Compound; Symmetry; System; Theory; Remark; Result
amorphous Sb37Te63; -; -; r²SCAN+rVV10; a learned potential made the glass; "S_vib(300 K) 6.12 k_B per atom; energy of zero-point motion 16.5 meV per atom"
BaTiP2; R-3m; -; PBEsol+DMFT; -; Sommerfeld coefficient γ 2.100 mJ/(mol K²)
W2NCl8; P-1; -; r²SCAN+U+rVV10; -; "molar heat capacity at constant volume at 50 K 81 J/(mol K); molar heat capacity at constant volume at 100 K 152 J/(mol K); molar heat capacity at constant volume at 200 K 220 J/(mol K); molar heat capacity at constant volume at 298 K 245 J/(mol K); molar heat capacity at constant volume at 600 K 266 J/(mol K); molar heat capacity at constant volume at 1000 K 272 J/(mol K)"
Zn2AgSr; R3m; -; r2SCAN meta-GGA; -; "hull distance 51 meV per atom; atomization energy per atom 2.12 eV atom⁻¹; N(E_F) 0.49 per eV per atom; bare electronic specific heat coefficient γ 4.64 mJ/(mol K²); density 5.75 g/cc"
BiFe2Sr2AsN; Cm; 1 + 1 superlattice; PBEsol+DMFT; not the ground state; Sommerfeld coefficient γ 21.805 mJ/(mol K²)
V3TaTi4N4; I4mm; -; PBEsol+DMFT; -; Sommerfeld coefficient γ 18.90 mJ/(mol K²)
RhTi8; I4/mmm; -; PBEsol+DMFT; -; Sommerfeld coefficient γ 44.424 mJ/(mol K²)
Ni2Sc3Si4; Pnma; -; r2SCAN meta-GGA; -; "hull distance 0.0 meV per atom; atomization energy per atom 5.31 eV atom⁻¹; N(E_F) 0.37 per eV per atom; bare electronic specific heat coefficient γ 7.92 mJ/(mol K²); density 4.40 g/cc"
CdBe4Te5; I-4m2; -; DFT (PBEsol); -; "lowest zone-centre optic mode frequency (negative when imaginary) 38.64 1/cm; average ε_∞ 7.895; average linear thermal expansion coefficient at room temperature 6.673 ×10⁻⁶ K⁻¹; thermodynamic Grüneisen parameter γ_th at room temperature 0.758; constant-pressure heat capacity (Cp) at room temperature 216.0 J/(mol K); S_298.15 315.0 J/(mol K)"
GaPd12Mn3; P4/mmm; -; r2SCAN meta-GGA; -; "hull distance 17 meV per atom; atomization energy per atom 4.24 eV atom⁻¹; N(E_F) 0.88 per eV per atom; bare electronic specific heat coefficient γ 33.0 mJ/(mol K²); density 10.6 g/cc"
Ta2O5-Ga2O3-HfO2 glass (molar ratio 50.9:27.7:21.4); -; -; r²SCAN+rVV10; a learned potential made the glass; "S_vib(300 K) 2.42 k_B per atom; energy of zero-point motion 71.4 meV per atom"
MoNb2Zr; P4/mmm; -; r2SCAN meta-GGA; -; "hull distance 77 meV per atom; atomization energy per atom 6.04 eV atom⁻¹; N(E_F) 1.14 per eV per atom; bare electronic specific heat coefficient γ 10.80 mJ/(mol K²); density 8.36 g/cc"
CuRuSrGe2; I-4m2; -; r2SCAN meta-GGA; -; "hull distance 81 meV per atom; atomization energy per atom 4.34 eV atom⁻¹; N(E_F) 0.63 per eV per atom; bare electronic specific heat coefficient γ 7.45 mJ/(mol K²); density 6.94 g/cc"
sodalite-type Mg4P6N12S; -; -; first-order quasi-harmonic phonons in HSE06 (with r²SCAN's k-mesh correction); -; "mean linear thermal expansivity α_V/3 at room temperature from HSE06 2.6 ×10⁻⁶ K⁻¹; average linear CTE (300–1000 K, HSE06) 4.2 ×10⁻⁶ K⁻¹; thermodynamic Grüneisen parameter at room temperature calculated with the HSE06 hybrid functional 0.61; rate of pressure rise with temperature at constant volume (HSE06, 300 K) 1.18 MPa/K; K_R (300 K, HSE06) 150.8 GPa; heat capacity at constant pressure at 300 K by HSE06 334 J/(mol K)"
SnAl5Sr3Ba2; P-6m2; -; r2SCAN meta-GGA; -; "hull distance 35 meV per atom; atomization energy per atom 3.19 eV atom⁻¹; N(E_F) 0.36 per eV per atom; bare electronic specific heat coefficient γ 9.5 mJ/(mol K²); density 3.93 g/cc; formation energy E_f calculated with spin–orbit coupling (SOC) -0.405 eV atom⁻¹"
amorphous Ni68Si27W5; -; -; r2SCAN meta-GGA; "a learned potential made the glass; some cells are partly ordered"; "N(E_F) 0.61 per eV per atom; Sommerfeld constant from the bare density of states 1.7 ×10⁻⁴ k_B/K per atom"
(110)-oriented Co2ZrMg surface; Fm-3m; 4.3 Å film; PBEsol+DMFT; -; Sommerfeld coefficient γ 11.472 mJ/(mol K²)
VHf3N; Pm-3m; -; PBEsol+DMFT; -; Sommerfeld coefficient γ 15.140 mJ/(mol K²)
U2SnN2; I4/mmm; -; r2SCAN meta-GGA; -; "hull distance 0.0 meV per atom; atomization energy per atom 6.07 eV atom⁻¹; N(E_F) 0.90 per eV per atom; bare electronic specific heat coefficient γ 10.55 mJ/(mol K²); density 10.7 g/cc; formation energy E_f calculated with spin–orbit coupling (SOC) -1.374 eV atom⁻¹"
Sc7Mg48BiLi8O64; I4/mmm; -; a learned potential, harmonic, at constant volume, without any electrons' part, on a structure that the potential relaxed and DFT didn't; -; constant-volume heat capacity C_V at 298 K (MLIP, harmonic approximation) 2368 J/(mol K)
Zn3Ni2Nb; P4/mmm; -; r2SCAN meta-GGA; -; "hull distance 62 meV per atom; atomization energy per atom 3.55 eV atom⁻¹; N(E_F) 0.50 per eV per atom; bare electronic specific heat coefficient γ 7.02 mJ/(mol K²); density 8.66 g/cc"
ZrPdZn2; P21/m; -; r2SCAN meta-GGA; -; "hull distance 52 meV per atom; atomization energy per atom 3.65 eV atom⁻¹; N(E_F) 0.73 per eV per atom; bare electronic specific heat coefficient γ 6.84 mJ/(mol K²); density 8.30 g/cc"
Nb2Ru3Ge2; R3m; -; r2SCAN meta-GGA; -; "molar heat capacity at constant volume at 50 K 31.5 J/(mol K); molar heat capacity at constant volume at 100 K 98.7 J/(mol K); molar heat capacity at constant volume at 200 K 149.1 J/(mol K); molar heat capacity at constant volume at 298 K 162.4 J/(mol K); molar heat capacity at constant volume at 600 K 171.5 J/(mol K); molar heat capacity at constant volume at 1000 K 173.6 J/(mol K)"
Au3AgSr2; Cm; -; r2SCAN meta-GGA; -; "hull distance 0.0 meV per atom; atomization energy per atom 3.47 eV atom⁻¹; N(E_F) 0.28 per eV per atom; bare electronic specific heat coefficient γ 4.02 mJ/(mol K²); density 9.75 g/cc; formation energy E_f calculated with spin–orbit coupling (SOC) -0.678 eV atom⁻¹"
amorphous Zr82La18 oxynitride with 42% N; -; -; r²SCAN+rVV10; a learned potential made the glass; "S_vib(300 K) 2.44 k_B per atom; energy of zero-point motion 64.8 meV per atom"
Ti8C; Fm-3m; double counting: fixed, bands: r2scan, kelvin: 600; r²SCAN+DMFT at 600 K with a fixed double counting; -; "magnetic-ion PDOS normalized to the total DOS at the poorer DMFT gap edge (0 when the gap is absent or determined by a wide band) 0.00 %; electronic heat capacity coefficient by DMFT 24.3 mJ/(mol K²)"
Cs2P; P-1; -; r²SCAN+rVV10; -; "hull distance 81 meV per atom; atomization energy per atom 2.07 eV atom⁻¹; N(E_F) 0.68 per eV per atom; bare electronic specific heat coefficient γ 4.83 mJ/(mol K²); density 3.06 g/cc"
Ca2Pt6GeP; Pmmn; -; r2SCAN meta-GGA; -; "hull distance 60 meV per atom; atomization energy per atom 5.39 eV atom⁻¹; N(E_F) 0.45 per eV per atom; bare electronic specific heat coefficient γ 10.5 mJ/(mol K²); density 11.82 g/cc; formation energy E_f calculated with spin–orbit coupling (SOC) -0.801 eV atom⁻¹"
gallium vanadate (GaVO4); Cmcm; -; r2SCAN meta-GGA; -; "molar heat capacity at constant volume at 50 K 10.8 J/(mol K); molar heat capacity at constant volume at 100 K 39.0 J/(mol K); molar heat capacity at constant volume at 200 K 83.4 J/(mol K); molar heat capacity at constant volume at 298 K 106.8 J/(mol K); molar heat capacity at constant volume at 600 K 135.0 J/(mol K); molar heat capacity at constant volume at 1000 K 144.0 J/(mol K)"
Ni2In3 with Sn on 4 of 12 In sites; -; -; r2SCAN meta-GGA; -; "volumetric change from elements to compound -12.35 %; enthalpy of formation -0.2008 eV/atom; signed distance to the convex hull of competing phases (negative if stable) 0.0259 eV/atom"
AlPt15Mn4; P4/mmm; -; r2SCAN meta-GGA; -; "hull distance 5 meV per atom; atomization energy per atom 5.64 eV atom⁻¹; N(E_F) 0.74 per eV per atom; bare electronic specific heat coefficient γ 34.8 mJ/(mol K²); density 17.69 g/cc; formation energy E_f calculated with spin–orbit coupling (SOC) -0.530 eV atom⁻¹"
Cu4SiP8; I41/a; -; r2SCAN meta-GGA; -; "molar heat capacity at constant volume at 50 K 58 J/(mol K); molar heat capacity at constant volume at 100 K 140 J/(mol K); molar heat capacity at constant volume at 200 K 235 J/(mol K); molar heat capacity at constant volume at 298 K 277 J/(mol K); molar heat capacity at constant volume at 600 K 311 J/(mol K); molar heat capacity at constant volume at 1000 K 320 J/(mol K)"